Computed values

trigonal CuAuInSb (space group P3m1)
functional: DFT-r2SCAN
unit cell volume: 82.72 Å³
number of atoms in the cell: 4
volume per atom: 20.68 Å³

monoclinic Sc<sub>2</sub>RuGe<sub>2</sub> (space group C2/m)
functional: DFT-r2SCAN
unit cell volume (20 atoms): 360.8 Å³

rhombohedral LuFeO<sub>3</sub> (space group R-3c)
functional: PET-OMat-S (machine-learned potential)
unit cell volume (hexagonal axes): 340.2 Å³
number of formula units Z: 6

ThGe3 (space group Cmcm)
functional: DFT-r2SCAN
unit cell volume (16 atoms): 358.1 Å³

rhombohedral RbBaSrTlI<sub>6</sub> (space group R3)
functional: r2SCAN+SOC
unit cell volume (hexagonal axes, Z = 3): 1550 Å³
volume per atom: 51.66 Å³

trigonal Pb<sub>2</sub>CdSe<sub>3</sub> (space group P-3m1)
functional: DFT-r2SCAN
unit cell volume: 163.0 Å³
number of formula units Z: 1

Y2Ga2AlAs5 (space group R3m)
functional: LC-ωPBE
unit cell volume (hexagonal axes): 781.3 Å³
number of formula units Z: 3

rhombohedral ordered In<sub>0.75</sub>Al<sub>0.25</sub>P (space group R3m)
functional: r2SCAN+SOC
unit cell volume (hexagonal axes, 24 atoms): 584.7 Å³